First-principles data

1. Nb4Fe5Al3 [R-3m, rhombohedral]: r2SCAN net magnetic moment 0.00 μB/formula unit
2. ZrCrP [P4/nmm, tetragonal]: r2SCAN net moment per formula unit 0.00 μB
3. Pb4Ho3InO14 [R-3m]: r2SCAN (remark: 4f moments left out) magnetic moment 0.00 μB/formula unit
4. AcSb2S [Cmcm, orthorhombic]: r²SCAN+D4 total magnetic moment per formula unit 0.00 μB
5. ScCo4Ga3 [P4/mmm, tetragonal]: r2SCAN net magnetic moment per formula unit 0.00 μB
6. BiFeO3 [R3m]: r²SCAN+U net magnetic moment 0.00 μB/formula unit
7. SrGaGeH [P3m1]: HSE06 net moment per formula unit 0.00 μB
8. CrIrO5 [C2, monoclinic]: r2SCAN total spin moment per formula unit 0.00 μB
9. TiNbCu4Al2 [P4/mmm]: WC (remark: doubtful; another spin order may be lower) net magnetic moment per formula unit 0.67 μB
10. CoLa2C2 [I4/mmm, tetragonal]: PBEsol net moment 0.48 μB/formula unit
11. Mo3MnIn2C2 [P3m1]: HLE17 (remark: another spin order may be lower) magnetic moment per formula unit 2.13 μB
12. LiFeF4 [I-4, tetragonal]: PBEsol (remark: other calculations of this phase find no net moment) total spin moment 5.00 μB/formula unit
13. cubic Laves phase lanthanum dialuminide [Fd-3m, cubic]: r2SCAN magnetic moment 0.00 μB/formula unit
14. Ac3Cu2Si4 [C2/m]: r2SCAN total magnetic moment 0.00 μB per formula unit
15. BaGaSi [P-6m2, hexagonal]: r2SCAN magnetic moment per formula unit 0.00 μB
16. CaCu2Ga [R-3m]: PBEsol total magnetic moment 0.00 μB/formula unit
17. Y2GaAs [Cmcm]: r2SCAN net moment 0.00 μB/formula unit
18. O2F2 [C2]: HSEsol net magnetic moment per formula unit 0.00 μB
19. CdSn3Cu2O6 [P4mm, tetragonal]: LDA total magnetic moment per formula unit 0.01 μB
20. ScOF (scandium oxide fluoride) [Pca21, orthorhombic]: HSE06+D3 net magnetic moment per formula unit 0.00 μB
21. zinc-blende mercuric selenide [F-43m, cubic]: HSEsol net moment per formula unit 0.00 μB
22. WCoSi [Imma, orthorhombic]: r2SCAN net magnetic moment 0.00 μB per formula unit
23. Y4C7 [P21/c, monoclinic]: r2SCAN total magnetic moment 0.00 μB/formula unit
24. TlCuHgSe2 [Pnma, orthorhombic]: r2SCAN total spin moment 0.00 μB per formula unit
25. SnP2S7 [C2]: r2SCAN total spin moment 0.00 μB/formula unit
26. LiRhIn2 [Fm-3m, cubic]: r2SCAN magnetic moment 0.00 μB per formula unit
27. Ca2TiSe4 [P1]: r2SCAN (remark: the magnetic order is undecided) total spin moment 0.16 μB per formula unit
28. BaZnP2O7 [P-1]: r²SCAN0 net magnetic moment 0.00 μB per formula unit
29. BeSb2 [I41/amd, tetragonal]: r2SCAN magnetic moment 0.00 μB per formula unit
30. Si3P4 [Pmn21]: LAK net magnetic moment 0.00 μB/formula unit
31. CrPd4PtP [P4/mmm, tetragonal]: r2SCAN magnetic moment per formula unit 3.60 μB
32. Rb3FeF5 [P4/mbm, tetragonal]: PBE+U (remark: another spin order may be lower) net magnetic moment per formula unit 4.00 μB